RbNaNb2O6 in P4mm
functional: GW (G0W0@r2SCAN)
computed E_g: 3.4 eV

FeRu4Si3 in I41/amd
functional: r2SCAN+rVV10
average volume per atom: 12 A^3/atom

Zr2RuB in P63/mmc
functional: PET-MAD-S 1.6 (machine-learned potential)
lowest optical-branch frequency at the BZ center (negative for an imaginary mode): 67.77 cm^-1

AuInCl4 in C2/c
functional: hybrid DFT (HSE06)
computed E_g: 2.5 eV